We ran r2SCAN+D4 on zirconium nitride iodide in R-3m and found that its ρ is 6.03 g/cm³ and its E_compound − E_competing phases is 25 meV/atom. Measurements on ZrNI (FeOCl type, Pmmn) find a density of 5.31 g/cm³ (X-ray density, X-ray powder diffraction).
We ran r2SCAN+U+rVV10 on VIBr2 in P-1 and found that its ρ is 4.63 g/cm³ and its E_compound − E_competing phases is 16 meV/atom.
We ran r²SCAN on LaTiSbO6 in P312 and found that its ρ is 5.48 g/cm³ and its cohesion energy is 5.98 eV/atom.
When LaNiO3 in R-3c is calculated with r²SCAN, the ρ is 7.24 g/cm³, the cohesion energy is 5.91 eV/atom and the N(EF) is 0.12 per eV per atom. In the lab, LaNiO3 (R-3c) shows a density of 7.219 g/cm³ (rhombohedral).